Calculations on an YCu₅ contact to diamond(100) with r²SCAN yield an interface energy of 3.38 J/m².